crystal; symmetry; method; result
cubic strontium oxide (SrO); Pm3̄m; PBEsol; "cell volume 29.21 Å³; number of atoms in the cell 2"
CdHgSe2; P-4m2; PBE; "cell volume 121.6 Å³; number of formula units Z 1"
monoclinic AlNi₂La₂; C2/c; r²SCAN; "cell volume (Z = 4) 416.6 Å³; volume per atom 20.83 Å³"
tetragonal TiCdCu₂Te₄; I4̄2m; PET-MAD-S 1.6 (machine-learned potential); "cell volume (Z = 2) 463.2 Å³; volume per atom 28.95 Å³"
orthorhombic MnCu₂GeSe₄; Pmn2₁; r²SCAN; "cell volume 357.3 Å³; number of formula units Z 2"
monoclinic PuCsGeS₃; P2₁/m; r²SCAN+rVV10; cell volume (12 atoms) 364.7 Å³
tetragonal Cu₂Ti; I4/mmm; r²SCAN; "cell volume 79.14 Å³; number of atoms in the cell 6"
tetragonal CaRbCl₂F; P4/mmm; r²SCAN; cell volume (5 atoms) 130.9 Å³